When Li2YScTe4 (Imma) is calculated with WC (remark: doubtful: it includes the strain energy of another functional's geometry), the energy difference ΔE with respect to the P2/m ordered configuration is -0.330 meV atom⁻¹.